First-principles data

Crystal & Space group & System & Method & Pairing energy (positive means attraction) for Fermi energy at the valence band edge [eV] & Pairing energy (positive means attraction) for Fermi energy at mid-gap [eV] & Pairing energy (positive means attraction) for Fermi energy at the conduction band edge [eV] & Pairing energy (positive means attraction) for neutral pair from neutral constituents [eV] \\
\hline
wurtzite GaN & #186 & calcium replacing gallium complexed with tin replacing gallium & HSE06 & 0.16 & 0.44 & 0.44 & 3.15 \\
GaInO4Zn & #10 & gallium antisite on the zinc site complexed with hafnium replacing indium, alloy with ordered site occupancy & HSE06 & -0.23 & -0.23 & -0.23 & -0.23 \\